Calculated properties

With r²SCAN+rVV10, we obtain for Y2MgBi (P4/mmm) a nearest-neighbour bond length d(Y–Bi) of 3.30 Å and a nearest-neighbour bond length d(Y–Mg) of 3.33 Å. Calculations on In vacancy in InAsSe3 (Cmc21) with HSE06 (remark: further charges may be stable) yield a (3+/+) charge transition level above the VBM of 0.08 eV, a (3+/+) charge transition level below the CBM of 1.14 eV, a (+/3−) charge transition level above the VBM of 0.56 eV and a (+/3−) charge transition level below the CBM of 0.66 eV. With r2SCAN, we obtain for Dy1 H2 O4 Pr1 (Pm, no. 6) a conduction-band density-of-states effective mass of 0.53 m_0, a conduction band effective density of states N<sub>c</sub> at 300 K of 9.6e+18 cm⁻³, a spacing of the two lowest CBs of 0.70 eV, a hole effective mass m<sub>h</sub>* of 2.1 m_0, a hole density-of-states effective mass of 2.3 m_0 and a valence-band effective DOS at 300 K of 8.7e+19 cm⁻³. Calculations on Au3 Ge1 Sr1 (I4mm, no. 107) with r2SCAN yield an imaginary part of the dielectric constant due to interband transitions at 3 eV of 8.5 and an imaginary part of the dielectric constant due to interband transitions at 5 eV of 4.6. Calculations on Al3 Pd12 Ti1 (P4/mmm, no. 123) with r2SCAN yield a ρλ figure of merit along the worst transport axis of 23.3 ×10⁻¹⁶ Ω m². With r2SCAN, we obtain for an arsenic atom occupying a germanium lattice site in Ge1 Hf3 Ru4 (Pmmm, no. 47) (1-in-4 replacement) a substitution energy E<sub>sub</sub> of 0.72 eV. Calculations on Ca1 Sn1 Zn1 (P6<sub>3</sub>/mmc, no. 194) with r2SCAN yield a compression modulus of 47 GPa. Calculations on C<sub>14</sub>H<sub>14</sub>F<sub>2</sub>N<sub>2</sub>NiO<sub>10</sub>S<sub>2</sub> (P-1, no. 2) with r²SCAN+rVV10 yield a modulus of rigidity (G) of 7.1 GPa, an elastic modulus of 18.9 GPa, a Poisson's ratio of 0.32, a D<sub>calc</sub> of 2.04 g/cm3, a bulk modulus −V(∂P/∂V) of 15.8 GPa and a Ranganathan–Ostoja-Starzewski anisotropy index of 3.4.